DFT results

| compound | space group | theory | remark | mixing energy relative to Ru and Ir in the P63/mmc structure [meV per atom] |
|---|---|---|---|---|
| Ir7Ru | P-6m2 | DFT-LDA | doubtful: it includes the strain energy of another functional's geometry | -25.40 |